First-principles data

At the r²SCAN+rVV10 level, K4TlBr5 in Immm, No. 71 shows a K–Br nearest-neighbor distance of 3.26 Å and a Tl–Br nearest-neighbor distance of 3.28 Å.
At the DFT-r2SCAN level, NiPd3Sb2 in Ibam shows a Ni–Sb nearest-neighbor distance of 2.60 Å and a Pd–Sb nearest-neighbor distance of 2.66 Å.
At the r²SCAN+rVV10 level, CsDyZnSe3 in Cmcm, No. 63 shows a Zn–Se nearest-neighbor distance of 2.43 Å, a Dy–Se nearest-neighbor distance of 2.85 Å and a Cs–Se nearest-neighbor distance of 3.60 Å.
At the r²SCAN+U level, Na2InMoF8 in Cmmm shows an In–F nearest-neighbor distance of 2.02 Å, a Mo–F nearest-neighbor distance of 2.03 Å and a Na–F nearest-neighbor distance of 2.23 Å.